First-principles data

According to mBJ, orthorhombic ordered Sn$_{0.5}$Ge$_{0.5}$O$_2$ [P2$_1$2$_1$2] has a calculated smallest direct gap of 3.195 eV. According to r2SCAN+rVV10, monoclinic CrSiTe$_4$ [C2/m] has an absolute local spin moment on Cr including SOC of 2.90 Bohr magnetons. At the DFT (r2SCAN) level, amorphous copper-yttrium (74 at.% Cu and 26 at.% Y) (remark: a learned potential made the glass) shows a c$_v$ (harmonic, 100 K) of 0.255 J g⁻¹ K⁻¹, a c$_v$ (harmonic, 150 K) of 0.303 J g⁻¹ K⁻¹, a c$_v$ (harmonic, 200 K) of 0.324 J g⁻¹ K⁻¹, a c$_v$ (harmonic, 250 K) of 0.335 J g⁻¹ K⁻¹, a c$_v$ (harmonic, 300 K) of 0.341 J g⁻¹ K⁻¹ and a c$_v$ (harmonic, 400 K) of 0.347 J g⁻¹ K⁻¹. According to hybrid DFT (HSE06), ZnPb3S3Se [Pmmm] has a density of states within about 0.2 eV of the Fermi energy of 0.012 states/eV per atom. According to DFT (r2SCAN), potassium Kurrol's salt (KPO3) [P21/c] has a P–O nearest-neighbor distance of 1.48 angstrom and a K–O nearest-neighbor distance of 2.70 angstrom. At the DFT (r2SCAN) level, IrSb [P63/mmc] shows a calculated energy band gap of 0.00 eV. According to DFT (r2SCAN), monoclinic Cu$_2$NaF$_8$ [C2/m] has a volume of 12.9 Å³/atom. According to hybrid DFT (HSE06), a Nb monovacancy in rhombohedral Nb$_3$HfO$_6$ [R-3] (remark: further charges may be stable) has a transition level ε(+/0) measured from the VBM of 0.47 eV, a transition level ε(+/0) measured down from the CBM of 1.54 eV, a transition level ε(0/−) measured from the VBM of 0.96 eV, a transition level ε(0/−) measured down from the CBM of 1.04 eV, a transition level ε(−/2−) measured from the VBM of 1.43 eV and a transition level ε(−/2−) measured down from the CBM of 0.58 eV. At the HISS level, the (110) tetragonal ordered Zr$_{0.8}$Ti$_{0.2}$C surface [I4/mmm] (4.6 Å thick film) shows a calculated energy band gap of 0.00 eV. At the r2SCAN+rVV10 level, rhombohedral In$_4$CdSb$_4$Se [R3m] shows a pressure dependence ∂ν$_i$/∂P of the highest-frequency vibration of 5.4 cm-1/GPa, a −∂ln ν/∂ln V for the topmost phonon mode of 1.21, a lowest Grüneisen parameter among modes from 50 cm-1 upward of 0.8 and a bulk modulus of 46 GPa. At the HSE06+BSE level, K3LuTa2O8 [P-3m1] (remark: doubtful) shows a binding energy E$_b$ of the lowest-energy direct exciton of 1.462 eV, a spectral position of the lowest-energy bright exciton of 4.517 eV and a 589 nm refractive index with excitonic contributions included of 1.845. According to r2SCAN+rVV10 shifted to the HSE06 gap, monoclinic C$_4$H$_{12}$N$_6$O$_4$S$_2$ [C2/c] has a refractive index along the b axis at 589 nm of 1.54, a RI at 589 nm (almost normal to the bc plane) of 1.90 and a n at 589 nm along the indicatrix axis 5° from the crystallographic c axis of 2.40. According to HISS, monoclinic V$_3$Ca$_2$O$_8$ [C2/m] has a maximum local spin moment of 0.852 Bohr magnetons. According to hybrid DFT (HSE06), the (100) orthorhombic HfZnSr$_2$S$_5$ surface [Cmc2$_1$] (outermost layer a half-occupied layer of HfZnSr2S5, subsurface HfZnSr2S5, from the bulk band edges) has a surface electron affinity χ of 3.61 eV. At the DFT (r2SCAN) level, Sc6FeGa2 [P-62m] shows a CIELAB lightness L* of 72, a CIE a* of 4, a b* (CIELAB color) of 1 and a chroma (C*$_{ab}$) of 4. According to the study of adsorption in HSE06+D4 (starting from r2SCAN's structures), the (11-20) hexagonal GaNbTi surface [P6$_3$/mmc] has a ΔE$_{ads}$ of Cl (HSE06-D4) of -3.04 eV. According to CHGNet 0.3.0 (machine-learned potential), Ac2CrAlO6 [P4/mmm] (remark: not the ground state) has a volume of 12.2 Å³/atom. At the DFT (r2SCAN) level, rhombohedral Cu$_9$YLa$_2$ [R-3m] shows an elastic tensor component C$_{11}$ of 142 GPa, an elastic tensor component C$_{12}$ of 83.0 GPa, an elastic tensor component C$_{13}$ of 68.6 GPa, an elastic tensor component C$_{33}$ of 150 GPa, an elastic tensor component C$_{44}$ of 34.7 GPa and an elastic tensor component C$_{14}$ of 0.0 GPa. At the DFT (r2SCAN) level, Fr2SbF8 [C2/m] shows a volume of 24.8 Å³/atom. According to hybrid DFT (HSE06), trigonal ThCoBr [P-3m1] has a calculated energy band gap of 0.00 eV. According to hybrid DFT (HSE06), F migration by the vacancy mechanism in Y2O3 (bixbyite, on O's site, paired with a vacancy of O, charge +1) (remark: this method missed its lab check) has a barrier to long-range migration in 3D of 2.11 eV. According to r2SCAN+rVV10, cubic PbS(100) covered by hexagonal WSe$_2$(0001) has an ideal work of separation of 0.402 J/m2, a shortest interatomic distance across the interface of 3.60 angstrom and an interface dipole Δ of 0.0688 eV. At the DFT (r2SCAN) level, rhombohedral Al$_4$CdAs$_4$Se [R3m] (absolute temperature 600 K) shows a percentage ratio of third-order to harmonic forces under classical thermal sampling of 24, a 100 × τ$_{4ph}$⁻¹/τ$_{total}$⁻¹ for heat-carrying modes of 25 and a percentage of κ$_{lat}$ carried by phonon coherences of 2. According to r2SCAN+rVV10 and r2SCAN, trigonal Ba$_3$SeS$_2$ [P-3m1] has a frequency of the strongest IR mode of 154 cm^-1, a highest infrared intensity among the vibrational modes of 961 km/mol, a total infrared intensity of 1878 km/mol and a highest polar LO phonon frequency of 247 cm^-1.